1. RhIrAl2 in P4/mmm: PBE cell volume V (Z = 1) 54.44 Å³, volume per atom 13.61 Å³